Simulation summary

| Formula | Symmetry | Theory | Result |
|---|---|---|---|
| MgZnSi2O6 | Cm | LDA | unit cell volume 195.4 Å³; number of formula units Z 2 |
| Sc₂Ge₂Te₅ | P3̄m1, #164 | LDA | unit cell volume 244.1 Å³; number of formula units Z 1 |
| Ti₂BaRaSe₆ | P3m1, #156 | HSEsol | unit-cell volume (10 atoms) 258.1 Å³; volume per atom 25.81 Å³ |
| Zr₃HfO₈ | P1, #1 | r2SCAN | unit cell volume (12 atoms) 136.0 Å³ |